Simulation summary

Formula & Symmetry & Method & HSE06 minimum direct gap deformation potential dE_g^dir/d ln V [eV] \\
\hline
Ba4NI4Br & I222 & HSE06 under pressure (with r2SCAN+rVV10's cells and pressures) & 3.57 \\